Computed values

| compound | symmetry | case | functional | remark | result |
|---|---|---|---|---|---|
| CaGeO<sub>4</sub>Zn | Cmcm | - | r²SCAN | - | frequency ω of the strongest infrared-active mode 713 1/cm; intensity of the strongest IR band 697 km/mol; total IR intensity 3912 km/mol; frequency of the highest polar LO mode 808 1/cm |
| CO<sub>2</sub>Sc<sub>3</sub> | Immm | - | PBEsol | - | resistivity of a square wire of width 8 nm at 300 K 23.0 uOhm cm |
| MgCu4 | I4/m | - | r²SCAN | - | interband ε<sub>2</sub> averaged over 800–2500 nm 24 |
| Hf<sub>2</sub>O<sub>5</sub>Sc<sub>2</sub>Se<sub>2</sub> | I4/mmm | - | PBEsol | - | reciprocal of the direction-averaged inverse hole effective mass 0.478 m_e; isotropic shear modulus μ (Hill approximation) 51.10 GPa; isotropic Young's modulus in the Voigt–Reuss–Hill (VRH) scheme 136.1 GPa; elastic stiffness coefficient c<sub>11</sub> 222.6 GPa; elastic stiffness coefficient c<sub>12</sub> 67.49 GPa |
| Ca<sub>2</sub>RhZn | Amm2 | - | r²SCAN | - | density of states at the Fermi energy 0.41 per eV per atom |
| PdY<sub>2</sub>Zn | P2<sub>1</sub>/m | - | r²SCAN | - | intraband plasma frequency 3.17 eV; root-mean-square Fermi velocity 3.34 ×10⁵ m/s; ρ<sub>0λ</sub> product 17.8 ×10⁻¹⁶ Ω m²; minimum plasma energy ħω_p 2.66 eV; max. plasma freq. 3.47 eV; ρ<sub>0λ</sub> along the best axis 14.7 ×10⁻¹⁶ Ω m² |
| wolframite-type NiMoO4 | P2/c | - | PBEsol+U | - | static dielectric constant ε<sub>0</sub> 17.2 |
| β-N<sub>4</sub>Si<sub>3</sub> | - | Pd in an interstitial position, in the growth regime where the defect forms most readily | r2SCAN with HSE06 band edges | - | defect formation energy at the valence band maximum (q = +2) 0.71 eV; defect formation energy at the valence band maximum (q = +1) 1.38 eV; defect formation energy at the valence band maximum (q = 0) 3.45 eV; defect formation energy at the valence band maximum (q = -1) 8.38 eV; defect formation energy at the valence band maximum (q = -2) 13.52 eV |
| GaZnZr<sub>2</sub> | P2<sub>1</sub>/m | - | r²SCAN | - | Zr 4d projected DOS at the Fermi level (states/eV per Zr atom) 1.28; Zn 3d projected DOS at the Fermi level (states/eV per Zn atom) 0.029; Ga 4s projected DOS at the Fermi level (states/eV per Ga atom) 0.018; Ga 4p projected DOS at the Fermi level (states/eV per Ga atom) 0.21 |
| Ba<sub>2</sub>Ga<sub>3</sub>Zn<sub>2</sub> | C2/m | - | r²SCAN | - | mean atomic volume 26.8 Å3/atom |
| ClCuLaO<sub>7</sub>Ta<sub>2</sub> | P4/mmm | - | r²SCAN | has imaginary modes | frequency of the most unstable phonon mode -149 1/cm; ω<sub>max</sub> 1044 1/cm; frequency of the uppermost LO branch as q → 0 1043 1/cm |
| Tl2CeSe2Cl2 | #139 | - | r2SCAN+rVV10 | - | n-type DOS effective mass 36 m_e; N<sub>C</sub> (300 K) 5.4e+21 cm⁻³; ΔE to next CB 0.04 eV; effective hole mass 0.48 m_e; density-of-states mass m<sub>d</sub>* for holes 1.4 m_e; effective valence band density of states (300 K) 4.2e+19 cm⁻³ |